{"formula": "melt-quenched amorphous In0.81Zn0.19O1.405", "xc": "r2SCAN with HSE06's shift", "remark": "a learned potential made the glass", "refractive index (633 nm)": 2.166}
{"formula": "melt-quenched amorphous O7Si93 (density 2.329 g/cm³)", "xc": "r2SCAN with HSE06's shift", "remark": "a learned potential made the glass; this method failed a lab check: refractive index", "refractive index (633 nm)": 4.201}
{"formula": "melt-quenched amorphous ZnO-HfO2-Ga2O3 (29.3 mol% HfO2 and 4.7 mol% Ga2O3, balance ZnO)", "xc": "r2SCAN with HSE06's shift", "remark": "a learned potential made the glass", "refractive index (633 nm)": 2.005}